## KNaTe (space group Pnma), Na vacancy (VNa)
r2SCAN+rVV10 with HSE06 band edges results
remark: further charges may be stable
zero phonon line (electron capture at charge 0): 2.16 eV
relaxation energy (electron capture at charge 0): 0.40 eV
mean phonon energy (electron capture at charge 0): 17 meV
lower bound on the Huang Rhys factor (electron capture at charge 0): 23.9
classical barrier to nonradiative capture (electron capture at charge 0): 1.91 eV
emission peak if radiative (electron capture at charge 0): 1.76 eV

## La3PdPt2Pb3 (space group P-62m)
DFT (r2SCAN) results
permittivity at 633 nm (ε1): -1.6
permittivity at 633 nm (ε2): 21

## NaB3S5 (space group Pna21)
r2SCAN+rVV10 results
bulk modulus: 38 GPa

## Hf3SnO8 (space group Immm)
hybrid DFT (HSE06) results
calculated least direct gap: 4.48 eV

## Ti2CoGa (space group P4/mmm), (110) surface, 3.9 Å film
DFT (LDA) results
density of states within about 0.2 eV of the Fermi level: 1.123 states/eV per atom

## C12H18O4 (space group P-1)
r2SCAN+rVV10 results
volume: 8.1 Å³ per atom

## Cu2In2Se3S (space group C2)
DFT (r2SCAN) results
calculated band gap: 0.14 eV
expt.: CuInS0.5Se1.5 (alloy, I-42d): band gap = 1.0 eV (film, spray pyrolysis)

## La2AgZn (space group Fm-3m)
DFT (r2SCAN) results
unscreened plasma energy of free electrons: 4.36 eV
lowest plasmon: 4.79 eV
width of clear window above plasmon: 0.00 eV
plasmonic quality −ε1/ε2 at 633 nm: 0.27
sunlight absorbed by an opaque piece: 40 %
daylight through a 10 nm film: 27 %

## Mg2NbPd3 (space group P4/mmm), +1% (100) biaxial strain
hybrid DFT (HSE06) results
calculated band gap: 0.00 eV

## Ti4SbN2S (space group P-6m2)
DFT (r2SCAN) results
interband ε2 (3 eV): 8.8
interband ε2 (5 eV): 9.8

## Mg8Au3Bi2 (space group Cmmm)
DFT (r2SCAN) results
states at the Fermi level per eV per atom of its element (Au 5d): 0.026
states at the Fermi level per eV per atom of its element (Bi 6s): 0.012
states at the Fermi level per eV per atom of its element (Bi 6p): 0.29

## Ru(10-11) (P63/mmc) on top of Y2SiO5(11-1) (C2/c), fit 2
r2SCAN+rVV10 with HSE06 band edges results
remark: this method failed a lab check: a barrier's change between two metals on one substrate
electron barrier: 2.80 eV
hole barrier: 3.76 eV